ruthenium aluminide (110) on top of potassium zinc fluoride (100); r2SCAN+rVV10 with HSE06 band edges (remark: this method failed a lab check: a barrier's change between two metals on one substrate); Schottky barrier to the conduction band 2.61 eV; Schottky barrier to the valence band 3.76 eV
Au₃Cu–silicon(110) interface; r2SCAN with HSE06 band edges (remark: this method failed its lab check); Schottky barrier to the conduction band 0.64 eV; Schottky barrier to the valence band 0.47 eV
1L-WSe₂/zinc(10-10); r2SCAN+rVV10 with HSE06 band edges (remark: this method failed a lab check: a barrier's change between two contacts, against spectra); Schottky barrier to the conduction band 0.880 eV; Schottky barrier to the valence band 0.870 eV
interface of CoSi2(111) on Si(111), type B; DFT (r2SCAN) (remark: an idealized interface; this method failed its lab check); n-type Schottky barrier height 0.53 eV; Schottky barrier height to p-type material, φBp 0.25 eV
IrSn on AlN(0001); r2SCAN with HSE06 band edges (remark: this method failed its lab check); Schottky barrier to the conduction band 2.82 eV; Schottky barrier to the valence band 2.79 eV
titanium disilicide–silicon(111) interface, with W segregated at the interface; r2SCAN with HSE06 band edges (remark: this method failed its lab check); Schottky barrier to the conduction band 0.48 eV; Schottky barrier to the valence band 0.63 eV
titanium nitride–gallium nitride (0001) interface; r2SCAN with HSE06 band edges (remark: this method failed its lab check); Schottky barrier to the conduction band 1.09 eV; Schottky barrier to the valence band 2.06 eV [experiment: TiN on GaN: Schottky barrier for electrons = 0.46 eV (single crystal, (0001) face, 273 K, n-type, sputtered contact film also contains alpha-Ti, current-voltage)]
calcium(111) on top of cadmium silicon arsenide (110); r2SCAN+rVV10 with HSE06 band edges (remark: this method failed a lab check: a barrier's change between two metals on one substrate); Schottky barrier to the conduction band 0.52 eV; Schottky barrier to the valence band 0.93 eV
Fm-3m Ag(110) on Pnma NdScO3(001); r2SCAN+rVV10 with HSE06 band edges (remark: this method failed a lab check: a barrier's change between two metals on one substrate; 4f levels left out); Schottky barrier to the conduction band 3.42 eV; Schottky barrier to the valence band 2.70 eV
titanium nitride–AlGaAs₂(001) interface; r2SCAN with HSE06 band edges (remark: this method failed a lab check: a barrier's change between two contacts on one III–V crystal; this method failed a lab check: a barrier's change between two nitrides or other such compounds on Si or Ge); Schottky barrier to the conduction band 1.10 eV; Schottky barrier to the valence band 0.638 eV
β-W(110) on top of Bi₁₂GeO₂₀(110); r2SCAN+rVV10 with HSE06 band edges (remark: this method failed a lab check: a barrier's change between two metals on one substrate); Schottky barrier to the conduction band 0.927 eV; Schottky barrier to the valence band 2.44 eV
hexagonal carbon(0001) on top of barium hexafluoronickelate(IV) (11-20); r2SCAN+rVV10 with HSE06 band edges (remark: this method failed a lab check: a barrier's change between two metals on one substrate); Schottky barrier to the conduction band 0.531 eV; Schottky barrier to the valence band 3.45 eV
Co₂Al₉(001) on top of silicon carbide (110) (F-43m), coincidence cell 4; r2SCAN+rVV10 with HSE06 band edges (remark: this method failed a lab check: a barrier's change between two metals on one substrate); Schottky barrier to the conduction band 0.833 eV; Schottky barrier to the valence band 1.39 eV
1L-PtS₂/molybdenum(100); r2SCAN+rVV10 with HSE06 band edges (remark: the sheet didn't stay whole; this method failed a lab check: a barrier's change between two contacts, against spectra); Schottky barrier to the conduction band 1.575 eV; Schottky barrier to the valence band 1.076 eV
P63/mmc Ti2GaC(0001) on P42/mnm MgSb2O6(101); r2SCAN+rVV10 with HSE06 band edges (remark: this method failed a lab check: a barrier's change between two metals on one substrate); Schottky barrier to the conduction band -0.222 eV; Schottky barrier to the valence band 3.49 eV
1L-MoSSe (S side down)/iridium(100); r2SCAN+rVV10 with HSE06 band edges (remark: this method failed a lab check: a barrier's change between two contacts, against spectra); Schottky barrier to the conduction band 0.742 eV; Schottky barrier to the valence band 1.205 eV
1L-HfSe₂/platinum(110); r2SCAN+rVV10 with HSE06 band edges (remark: this method failed a lab check: a barrier's change between two contacts, against spectra); Schottky barrier to the conduction band 0.425 eV; Schottky barrier to the valence band 0.711 eV
ruthenium aluminide (100) on top of tetragonal germanium dioxide (100), coincidence cell 2; r2SCAN+rVV10 with HSE06 band edges (remark: this method failed a lab check: a barrier's change between two metals on one substrate); Schottky barrier to the conduction band 0.204 eV; Schottky barrier to the valence band 3.55 eV
1L-phosphorene/Ti₃C₂Cl₂; r2SCAN+rVV10 with HSE06 band edges (remark: this method failed a lab check: a barrier's change between two contacts, against spectra); Schottky barrier to the conduction band 0.703 eV; Schottky barrier to the valence band 0.814 eV
silver–beryllium telluride (110) interface; r2SCAN with HSE06 band edges (remark: this method failed a lab check: a barrier's change between two contacts on one III–V crystal; this method failed a lab check: a barrier's change between two nitrides or other such compounds on Si or Ge); Schottky barrier to the conduction band 1.88 eV; Schottky barrier to the valence band 0.527 eV
O in an interstitial site at the interface between NiSi₀.₅Ge₀.₅(10-1) and the Si₀.₅Ge₀.₅(111) substrate, 1.88×10¹⁴ cm⁻²; hybrid DFT (HSE06) (remark: another sort of site lies lower; an idealized interface; the same calculation in r2SCAN failed its lab check); n-type Schottky barrier height 0.47 eV; Schottky barrier height to p-type material, φBp 0.45 eV
lead(001) on hafnium germanate (112) (scheelite structure); r2SCAN+rVV10 with HSE06 band edges; Schottky barrier to the conduction band 2.84 eV
platinum(001) on zinc fluoride (110) (rutile structure); r2SCAN+rVV10 with HSE06 band edges; Schottky barrier to the conduction band 2.15 eV
CoSi on SiGe(110); r2SCAN with HSE06 band edges; Schottky barrier to the conduction band 0.77 eV; Schottky barrier to the valence band 0.27 eV